Simulation summary

At the r2SCAN+rVV10 level, MoTi₂As₅ (#8) shows a ρ_calc of 6.77 g/cm^3, an energy relative to competing phases of 44 meV/atom, a cohesive energy of 4.52 eV atom⁻¹ and a density of states at the Fermi level of 0.22 per eV per atom.
According to r2SCAN, In₂O₅P (#2) has a ρ_calc of 5.64 g/cm^3, an energy relative to competing phases of -16 meV/atom and a cohesive energy of 4.90 eV atom⁻¹.
According to r2SCAN, TiPdGe (F-43m) (-1.5% biaxial strain in the (110) plane) has a ρ_calc of 7.387 g/cm^3, a mean NN distance of 2.536 Å, a shortest Pd nearest-neighbour distance of 2.535 Å, a largest Pd–ligand distance in the first coordination shell of 2.564 Å and a lattice strain perpendicular to the (110) planes of 1.292 %.
According to r2SCAN+rVV10, CuCd2AlTe4 (I-42m) has a ρ_calc of 5.60 g/cm^3, an energy relative to competing phases of 14 meV/atom and a cohesive energy of 3.01 eV atom⁻¹.